Calculated properties

orthorhombic Sr2Au3Ga4Si2 [Cmmm] was studied in DFT (r2SCAN), where its energy above hull (E_hull) equals 27 meV atom⁻¹, its cohesive energy equals 3.65 eV per atom, its DOS at the Fermi level equals 0.33 per eV per atom, its γ_bare equals 8.7 mJ/(mol K²), its crystal density equals 7.92 g/cc and its spin-orbit-corrected formation energy per atom equals -0.533 eV per atom.
Within PBEsol+DMFT, Sc6Ru3Au2 [Immm] is found to have an electronic specific heat coefficient of 13.32 mJ/(mol K²).